Computed values

ZnPbSn2Te4 (P2/m) / PET-OMAD-S (machine-learned potential) / lowest optical phonon at the zone centre (negative if imaginary): -29.15 cm⁻¹
Ca4PI5 (C2/m) / PET-OMat-S (machine-learned potential) / lowest optical phonon at the zone centre (negative if imaginary): 37.96 cm⁻¹
HfIr2Ga (I4/mmm), -0.8% biaxial strain in the (001) plane / DFT-HSE06 / lowest optical phonon at the zone centre (negative if imaginary): 127.6 cm⁻¹
RhPt2Cu (Pmmm), same cell size and shape as CoPt2Cu / DFT-HSE06 / lowest optical phonon at the zone centre (negative if imaginary): 104.3 cm⁻¹
CH2ClI (Pna21), at 4 GPa / r2SCAN+D3(BJ) / lowest optical phonon at the zone centre (negative if imaginary): 16.54 cm⁻¹